formula	symmetry	theory	noncollinear stabilization energy relative to the most stable collinear configuration [meV per magnetic atom]	non-collinear energy gain ΔE at fixed cell and atomic positions [meV per magnetic atom]	energy lowering from the most stable planar or collinear to a non-coplanar spin structure [meV per magnetic atom]	E(trial's own order) − E(lowest order found, collinear or not) [meV per magnetic atom]	∠(Si, Sj) for the closest spins that are neither parallel nor antiparallel [°]	net moment per magnetic atom from an unconstrained noncollinear calculation [μ_B]
Fe₃(OH)₉·H₂O	R3	r2SCAN+U+rVV10	9.6	10.4	0.0	9.6	120	0.00